Calculated properties

Cu2Be2O5 (space group C2) / r²SCAN / unit cell volume (Z = 14): 1169 Å³ / volume per atom: 9.280 Å³
Mo2NiCo (space group P4/mmm, tetragonal) / MACE-MPA-0 (machine-learned potential) / volume of the conventional unit cell: 52.41 Å³ / number of formula units Z: 1
Ga2Mo3O12 (space group I-42d, tetragonal) / r2SCAN+U / unit cell volume: 6989 Å³ / number of atoms in the cell: 136
V2O5 (space group C2/m, monoclinic) / r2SCAN+U / conventional cell volume (Z = 8): 810.9 Å³
NiGe (space group P213, cubic) / GGA-PBEsol / conventional cell volume: 101.1 Å³ / number of formula units Z: 4
NaI (space group Fm-3m, cubic) / PW91 / volume of the conventional unit cell: 278.5 Å³ / number of atoms in the cell: 8 / volume per atom: 34.82 Å³
GaAlBN3 (space group C2221, orthorhombic) / GGA-PBE / unit cell volume (24 atoms): 220.4 Å³
Ti5MoCo4 (space group P4/mmm, tetragonal) / r²SCAN / unit cell volume: 134.7 Å³ / number of atoms in the cell: 10
Be2GeSiP4 (space group I-4, tetragonal) / HSE / conventional cell volume: 271.5 Å³ / number of formula units Z: 2 / volume per atom: 16.97 Å³
Ac2NiN (space group Cmcm, orthorhombic) / r²SCAN / unit-cell volume: 368.2 Å³ / number of atoms in the cell: 16
Pd7Ga (space group Fm-3m, cubic) / HSE / cell volume (32 atoms): 472.1 Å³
Rb2AgInBr6 (space group Fm-3m) / revPBE+D3(BJ) / unit cell volume: 1330 Å³ / number of atoms in the cell: 40
BaAu2Be2 (space group I4/mmm, tetragonal) / GGA-PBE / conventional cell volume: 208.8 Å³ / number of atoms in the cell: 10 / volume per atom: 20.88 Å³
CsI2 (space group C2/m, monoclinic) / r²SCAN / cell volume (12 atoms): 668.8 Å³
Nb2VAu2 (space group I4/mmm, tetragonal) / HSE / volume of the unit cell: 166.4 Å³ / number of formula units Z: 2
Cu2InO4 (space group C2/m, monoclinic) / r²SCAN / unit cell volume: 161.1 Å³ / number of formula units Z: 2